r2SCAN+rVV10 predicts that glassy Ta0.58Pb0.42O1.87 (remark: a learned potential made the glass) has a vibrational entropy at 300 K of 3.07 k_B per atom and a zero-point energy per atom of 61.4 meV per atom.
PBEsol+DMFT gives Hf2Co6B (space group Fm-3m) an electronic specific heat coefficient C_el/T of 34.902 mJ/(mol K²).
PBEsol+DMFT predicts that the ordered Zr0.5Ti0.5PtSi(010) surface (space group Pmc2_1) (7.4 Å film) has an electronic specific heat coefficient C_el/T of 7.680 mJ/(mol K²).
r²SCAN predicts that Hf2Co3Si5 (space group Cmc21) has a ΔE_hull of 47 meV per atom, an atomisation energy per atom of 5.64 eV atom⁻¹, a density of states at the Fermi energy of 0.27 per eV per atom, an unenhanced Sommerfeld coefficient γ of 6.4 mJ/(mol K²), a density ρ of 8.39 g cm⁻³ and a DFT+SOC formation energy of -0.613 eV atom⁻¹.
PBEsol+DMFT predicts that Sc3Ru2Fe (space group P4/mmm) (at 12 GPa) has an electronic specific heat coefficient C_el/T of 33.960 mJ/(mol K²).
PBEsol+DMFT predicts that the TiPd3Zn2(110) surface (space group P4/mmm) (8.1 Å film) has an electronic specific heat coefficient C_el/T of 14.124 mJ/(mol K²).
r2SCAN+U predicts that Mn2F5 (space group C2/c) has a ΔE_hull of 47 meV per atom, a density of states at the Fermi energy of 0.10 per eV per atom, an unenhanced Sommerfeld coefficient γ of 1.61 mJ/(mol K²) and a density ρ of 4.37 g cm⁻³. When Mn2F5 (phase not stated) is measured, the density is 3.93 g/cm³ (powder, X-ray density from the cell, X-ray diffraction).
r2SCAN, harmonic, at constant volume predicts that Ba3SiO5 (space group I4/mcm) has an isochoric heat capacity at 298 K from r2SCAN harmonic lattice dynamics of 180.0 J/(mol K).
r²SCAN predicts that melt-quenched amorphous Mo0.46Al0.2B0.34 (remark: a learned potential made the glass) has a DOS at E_F of 0.43 per eV per atom and a bare Sommerfeld coefficient of 1.2 ×10⁻⁴ k_B/K per atom.
r²SCAN gives melt-quenched amorphous Zr0.71Ta0.19Cu0.1 (remark: a learned potential made the glass; some cells are partly ordered) a DOS at E_F of 1.1 per eV per atom and a bare Sommerfeld coefficient of 3.0 ×10⁻⁴ k_B/K per atom.
r²SCAN gives solid Pd2Al a volumetric change from elements to compound of -5.98 %, a formation enthalpy of -242.7 kJ/mol and a signed distance to the convex hull of competing phases (negative if stable) of -15.6 kJ/mol.
r²SCAN gives tetragonal PdS a C_V at 50 K of 10.0 J/(mol K), a C_V at 100 K of 23.4 J/(mol K), a C_V at 200 K of 38.6 J/(mol K), a C_V at 298 K of 44.2 J/(mol K), a C_V at 600 K of 48.4 J/(mol K) and a C_V at 1000 K of 49.4 J/(mol K). In experiments on it, the heat capacity is 10.374 cal/(mol K) (298 K).